Calculated properties

[G0W0@r²SCAN, with spin-orbit coupling where it matters, at 300 K] AgAsIn2S2 [#119]: G0W0 electron density-of-states effective mass = 0.09 m_0